{"compound": "Mg2PtSb", "space_group": "F-43m", "method": "r2SCAN meta-GGA", "hyperbolic window width ΔE [eV]": 0.00, "C* (CIE L*C*h)": 4, "CIELAB lightness": 80, "CIELAB a*": 4, "CIELAB b*": -1, "lowest plasma energy Ep over electric-field directions [eV]": 5.47}
{"compound": "cubic LiCa2Pt", "space_group": "Fm-3m", "method": "r2SCAN meta-GGA", "hyperbolic window width ΔE [eV]": 0.00, "C* (CIE L*C*h)": 38, "CIELAB lightness": 84, "CIELAB a*": -9, "CIELAB b*": 37, "lowest plasma energy Ep over electric-field directions [eV]": 4.06}
{"compound": "CuBe2", "space_group": "Fd-3m", "method": "r2SCAN meta-GGA", "hyperbolic window width ΔE [eV]": 0.00, "C* (CIE L*C*h)": 7, "CIELAB lightness": 73, "CIELAB a*": 7, "CIELAB b*": 1, "lowest plasma energy Ep over electric-field directions [eV]": 5.89}
{"compound": "Heusler LiNi2Ge", "space_group": "Fm-3m", "method": "r2SCAN meta-GGA", "hyperbolic window width ΔE [eV]": 0.00, "C* (CIE L*C*h)": 9, "CIELAB lightness": 76, "CIELAB a*": -1, "CIELAB b*": 9, "lowest plasma energy Ep over electric-field directions [eV]": 6.51}
{"compound": "tetragonal PdCuAl4", "space_group": "P4/mmm", "method": "r2SCAN meta-GGA", "hyperbolic window width ΔE [eV]": 0.00, "C* (CIE L*C*h)": 26, "CIELAB lightness": 78, "CIELAB a*": 22, "CIELAB b*": 14, "lowest plasma energy Ep over electric-field directions [eV]": 7.31}
{"compound": "orthorhombic ScPtP", "space_group": "Pnma", "method": "r2SCAN+rVV10", "hyperbolic window width ΔE [eV]": 0.00, "C* (CIE L*C*h)": 2, "CIELAB lightness": 76, "CIELAB a*": -2, "CIELAB b*": 2, "solar absorption efficiency of a flat surface [%]": 52}
{"compound": "rhombohedral SrAl6Si4", "space_group": "R-3c", "method": "r2SCAN meta-GGA", "hyperbolic window width ΔE [eV]": 0.00, "C* (CIE L*C*h)": 1, "CIELAB lightness": 92, "CIELAB a*": -1, "CIELAB b*": 1, "lowest plasma energy Ep over electric-field directions [eV]": 4.05}
{"compound": "orthorhombic BaIn2Te", "space_group": "Cmcm", "method": "r2SCAN+rVV10", "hyperbolic window width ΔE [eV]": 0.61, "C* (CIE L*C*h)": 14, "CIELAB lightness": 80, "CIELAB a*": -2, "CIELAB b*": 14, "lowest plasma energy Ep over electric-field directions [eV]": 2.40}
{"compound": "rhombohedral AgSn6As2P", "space_group": "R-3m", "method": "r2SCAN meta-GGA", "hyperbolic window width ΔE [eV]": 0.00, "C* (CIE L*C*h)": 1, "CIELAB lightness": 91, "CIELAB a*": 0.00, "CIELAB b*": 1, "lowest plasma energy Ep over electric-field directions [eV]": 5.94}
{"compound": "AlB2-type ThAl2", "method": "r2SCAN meta-GGA", "hyperbolic window width ΔE [eV]": 0.00, "C* (CIE L*C*h)": 4, "CIELAB lightness": 80, "CIELAB a*": 3, "CIELAB b*": -3, "lowest plasma energy Ep over electric-field directions [eV]": 2.03}
{"compound": "tetragonal RhAuAl4", "space_group": "I41/amd", "method": "r2SCAN meta-GGA", "hyperbolic window width ΔE [eV]": 0.00, "C* (CIE L*C*h)": 34, "CIELAB lightness": 89, "CIELAB a*": -2, "CIELAB b*": 34, "lowest plasma energy Ep over electric-field directions [eV]": 7.08}
{"compound": "hexagonal NbSbS2", "space_group": "P-6m2", "method": "r2SCAN meta-GGA", "hyperbolic window width ΔE [eV]": 0.82, "C* (CIE L*C*h)": 4, "CIELAB lightness": 75, "CIELAB a*": 4, "CIELAB b*": 2, "lowest plasma energy Ep over electric-field directions [eV]": 1.03}
{"compound": "tetragonal CaCu2Si2", "space_group": "I4/mmm", "method": "r2SCAN meta-GGA", "hyperbolic window width ΔE [eV]": 0.00, "C* (CIE L*C*h)": 6, "CIELAB lightness": 66, "CIELAB a*": 4, "CIELAB b*": -4, "lowest plasma energy Ep over electric-field directions [eV]": 5.59}
{"compound": "half-Heusler LuPdBi", "method": "r2SCAN meta-GGA", "hyperbolic window width ΔE [eV]": 0.00, "C* (CIE L*C*h)": 3, "CIELAB lightness": 73, "CIELAB a*": 0.00, "CIELAB b*": -3, "solar absorption efficiency of a flat surface [%]": 55}
{"compound": "tetragonal MoO2", "space_group": "I4/m", "method": "r2SCAN meta-GGA", "hyperbolic window width ΔE [eV]": 0.53, "C* (CIE L*C*h)": 17, "CIELAB lightness": 57, "CIELAB a*": 0.00, "CIELAB b*": -17, "solar absorption efficiency of a flat surface [%]": 64}
{"compound": "CuAl2-type Zr2Rh", "method": "r2SCAN+rVV10", "hyperbolic window width ΔE [eV]": 0.00, "C* (CIE L*C*h)": 6, "CIELAB lightness": 81, "CIELAB a*": -2, "CIELAB b*": 5, "lowest plasma energy Ep over electric-field directions [eV]": 3.64}